Q: What does r2SCAN give for LaPdIn6 (space group P4/mmm)?
A: The energy above hull is 45 meV/atom, the cohesive energy is 3.25 eV/atom, the states at Fermi level is 0.30 per eV per atom, the unenhanced Sommerfeld coefficient is 5.76 mJ/(mol K²) and the density is 7.69 g/cm³.

Q: What does PBEsol+DMFT give for B2 VRu (space group Pm-3m)?
A: The electronic heat capacity coefficient γ is 9.470 mJ/(mol K²).

Q: What does PBEsol+DMFT give for CaMnCoP2 (space group I-4m2)?
A: The electronic heat capacity coefficient γ is 6.275 mJ/(mol K²).

Task: estimate the PBEsol+DMFT result for La5Nb2O12 (space group C2/m) (+2.25% uniaxial strain along [100]).
Answer: electronic heat capacity coefficient γ 6.10 mJ/(mol K²)

Task: estimate the PBEsol+DMFT result for the (001) surface plane of NbIr (space group P21/m) (9.8 Å film).
Answer: electronic heat capacity coefficient γ 4.104 mJ/(mol K²)

Task: estimate the r2SCAN, harmonic, at constant volume result for WRu2Be (space group Fm-3m) (element: Be).
Answer: harmonic heat capacity at 298 K by r2SCAN 88.8 J/(mol K)

Task: estimate the r2SCAN+rVV10 result for La2SeCl2 (space group R-3m).
Answer: energy above hull 35 meV/atom, cohesive energy 5.17 eV/atom, states at Fermi level 0.44 per eV per atom, unenhanced Sommerfeld coefficient 5.20 mJ/(mol K²) and density 4.89 g/cm³

Task: estimate the r2SCAN result for Sc3Zr3RuTe2 (space group P-62m).
Answer: energy above hull 38 meV/atom, cohesive energy 5.18 eV/atom, states at Fermi level 0.89 per eV per atom, unenhanced Sommerfeld coefficient 18.90 mJ/(mol K²), density 6.41 g/cm³ and formation energy with spin-orbit coupling -0.728 eV/atom